Simulation summary

Crystal & Space group & Functional & Remark & Result \\
\hline
BaGe3O7 & P21 & HSE06 & - & unit cell volume 364.5 Å³; number of atoms in the cell 22 \\
Mg$_{6}$NbSb$_{2}$N$_{9}$ & C2/m & r2SCAN+rVV10 & - & unit cell volume 760.3 Å³; number of atoms in the cell 72 \\
MgSiAs$_{2}$ & Pna2$_{1}$ & r2SCAN & - & unit cell volume (16 atoms) 375.8 Å³ \\
LiLa2RuO6 & P21/c & PBE & not the ground state & unit cell volume 252.8 Å³; number of formula units Z 2 \\
zinc-blende MgTe & - & PET-MAD-S 1.6 (machine-learned potential) & - & unit cell volume (Z = 4) 269.7 Å³ \\
BiO & P$\bar{3}$m1 & r2SCAN+rVV10 & - & unit cell volume 243.2 Å³; number of atoms in the cell 12 \\
TlBi$_{2}$O$_{6}$ & P4$_{2}$/mnm & HSE06 & - & unit cell volume 258.5 Å³; number of formula units Z 2; volume per atom 14.36 Å³ \\
TaNbS5 & P21/m & PBEsol & doubtful: it relaxed to a cell whose proportions differ from the given one's by over 8% & unit cell volume (Z = 2) 374.5 Å³; volume per atom 26.75 Å³ \\
V$_{2}$B$_{2}$C & R$\bar{3}$m & r2SCAN & - & unit cell volume (hexagonal axes, 15 atoms) 124.7 Å³ \\
GaAl$_{3}$PAs$_{3}$ & R3m & PET-MAD-S 1.6 (machine-learned potential) & - & unit cell volume (hexagonal axes) 534.6 Å³; number of atoms in the cell 24 \\
Sc4P3S & Pm-3m & r2SCAN & - & unit cell volume (8 atoms) 147.8 Å³; volume per atom 18.48 Å³ \\
In$_{2}$Ga$_{4}$As$_{5}$N & Cm & PBE & - & unit cell volume 556.2 Å³; number of atoms in the cell 24 \\
LaAc(BO$_{3}$)$_{2}$ & C2/c & r2SCAN & - & unit cell volume 543.6 Å³; number of formula units Z 4 \\
Zr$_{3}$MoN$_{6}$ & Cmc2$_{1}$ & r2SCAN & - & unit cell volume (40 atoms) 496.8 Å³ \\
PtAgCu$_{5}$Al & R3m & EAM (force field) & - & unit cell volume (hexagonal axes) 320.6 Å³; number of atoms in the cell 24; volume per atom 13.36 Å³ \\
MgGa4Al3 & P4/mmm & r2SCAN & - & unit cell volume 136.5 Å³; number of atoms in the cell 8; volume per atom 17.06 Å³ \\
wurtzite InP & - & PBEsol & - & unit cell volume 101.5 Å³; number of atoms in the cell 4; volume per atom 25.38 Å³ \\
MnVF6 & R-3 & r2SCAN+rVV10 & - & unit cell volume (hexagonal axes, Z = 3) 287.1 Å³ \\
Pb$_{2}$Mn$_{2}$CrO$_{9}$ & P$\bar{1}$ & r2SCAN+U & - & unit cell volume 367.4 Å³; number of formula units Z 2 \\
Ge$_{3}$CdS$_{2}$Te$_{2}$ & P4/mmm & PBE & - & unit cell volume 195.0 Å³; number of formula units Z 1 \\
TaV$_{7}$Cr$_{2}$Mn$_{2}$ & I4mm & r2SCAN & - & unit cell volume 306.9 Å³; number of atoms in the cell 24 \\
Bi$_{5}$AsSe$_{4}$Te$_{5}$ & P3m1 & r2SCAN+D3(BJ) & - & unit cell volume (15 atoms) 464.7 Å³ \\
ScMg$_{4}$Zr$_{2}$ & I4/mmm & r2SCAN & - & unit cell volume (14 atoms) 319.6 Å³; volume per atom 22.83 Å³ \\
SrZnO2 & Pnma & r2SCAN & - & unit cell volume (16 atoms) 220.3 Å³ \\
SrCaMg$_{4}$Al$_{4}$N$_{8}$ & P1 & HSE06 & - & unit cell volume 217.9 Å³; number of formula units Z 1 \\
CsCl-type MnHg & - & PBE & - & unit cell volume (Z = 1) 36.23 Å³; volume per atom 18.12 Å³ \\
C$_{10}$H$_{22}$Cl$_{2}$N$_{2}$O$_{4}$ & P$\bar{1}$ & r2SCAN+rVV10 & - & unit cell volume (Z = 1) 364.4 Å³; volume per atom 9.110 Å³ \\
BN$_{2}$S$_{2}$OF$_{7}$ & P2$_{1}$/m & r2SCAN+D4 & - & unit cell volume 340.9 Å³; number of formula units Z 2; volume per atom 13.11 Å³ \\
Co$_{7}$Al & Fm$\bar{3}$m & r2SCAN & - & unit cell volume (Z = 4) 355.7 Å³ \\
InGaPSb & Cm & PET-MAD-S 1.6 (machine-learned potential) & - & unit cell volume (16 atoms) 436.3 Å³; volume per atom 27.27 Å³ \\
FeSeO4 & Cmcm & PBEsol & not the ground state & unit cell volume (24 atoms) 260.2 Å³ \\
dhcp Au & - & r2SCAN & - & unit cell volume (4 atoms) 70.20 Å³ \\